Calculated properties

According to r²SCAN, the strontium uranium nitride Sr₃U₄N₉ (R3) has an effective density of valence states at 300 K of 8.7e+20 per cm³, a distance to the next valence band of its spin of 0.08 eV and a distance to the valence top of the other spin of 0.13 eV.

According to r2SCAN+rVV10, the cesium silver gadolinium bromide Cs₂AgGdBr₆ (Fm3̄m) has an effective density of valence states at 300 K of 2.5e+20 per cm³, a distance to the next valence band of its spin of 0.00 eV and a distance to the valence top of the other spin of 0.05 eV.

According to r2SCAN+U, WMoO4 (Cmmm) has an effective density of valence states at 300 K of 5.2e+19 per cm³, a distance to the next valence band of its spin of 1.54 eV and a distance to the valence top of the other spin of 2.27 eV.

At the r2SCAN+U level, the yttrium chromium tungsten oxide YCrW₂O₈ (P2/c) shows an effective density of valence states at 300 K of 1.7e+20 per cm³, a distance to the next valence band of its spin of 0.12 eV and a distance to the valence top of the other spin of 2.31 eV.

According to r2SCAN+U, the lead nickel molybdenum oxide PbNiMo₂O₈ (P3̄m1) has an effective density of valence states at 300 K of 1.1e+20 per cm³, a distance to the next valence band of its spin of 0.26 eV and a distance to the valence top of the other spin of 0.14 eV.

At the r2SCAN+U level, the copper iron chromium oxide CuFeCrO₄ (P4₁22) shows an effective density of valence states at 300 K of 2.7e+20 per cm³, a distance to the next valence band of its spin of 0.00 eV and a distance to the valence top of the other spin of 0.48 eV.

According to r2SCAN+rVV10, C₈H₈Br₂N₄O₂Re (C2/c) has an effective density of valence states at 300 K of 1.5e+20 per cm³, a distance to the next valence band of its spin of 0.11 eV and a distance to the valence top of the other spin of 0.21 eV.

At the r2SCAN+U level, the sodium magnesium manganese chloride NaMgMnCl₆ (C2/c) shows an effective density of valence states at 300 K of 3.9e+20 per cm³, a distance to the next valence band of its spin of 0.00 eV and a distance to the valence top of the other spin of 0.42 eV.

According to r2SCAN+rVV10, C20H16MnN6O10 (P-1) has an effective density of valence states at 300 K of 8.5e+20 per cm³, a distance to the next valence band of its spin of 0.47 eV and a distance to the valence top of the other spin of 1.45 eV.

According to r2SCAN+U, Cs2KMn3F12 (C2/c) has an effective density of valence states at 300 K of 1.8e+20 per cm³, a distance to the next valence band of its spin of 0.00 eV and a distance to the valence top of the other spin of 2.37 eV.

At the r²SCAN level, the scandium neptunium zirconium oxide ScNpZrO₆ (P4₂nm) shows an effective density of valence states at 300 K of 1.9e+21 per cm³, a distance to the next valence band of its spin of 0.00 eV and a distance to the valence top of the other spin of 1.58 eV.

According to r²SCAN, the rubidium plutonium fluoride RbPu₂F₇ (Cmmm) has an effective density of valence states at 300 K of 2.9e+21 per cm³ and a distance to the next valence band of its spin of 0.00 eV.

According to r²SCAN, the potassium sodium plutonium oxide K₃NaPu₂O₆ (C2/m) has an effective density of valence states at 300 K of 1e+20 per cm³, a distance to the next valence band of its spin of 0.24 eV and a distance to the valence top of the other spin of 2.31 eV.

At the r²SCAN level, Ho₂CuGe₄O₁₂ (P1̄) shows an effective density of valence states at 300 K of 2e+20 per cm³, a distance to the next valence band of its spin of 0.45 eV and a distance to the valence top of the other spin of 0.21 eV.

According to r2SCAN+U, the chromium technetium fluoride CrTcF₆ (C2/m) has an effective density of valence states at 300 K of 3.1e+20 per cm³, a distance to the next valence band of its spin of 2.78 eV and a distance to the valence top of the other spin of 1.12 eV.

According to r2SCAN+rVV10, PuH₂Cl₈ (P1̄) has an effective density of valence states at 300 K of 1.4e+20 per cm³, a distance to the next valence band of its spin of 0.10 eV and a distance to the valence top of the other spin of 0.27 eV.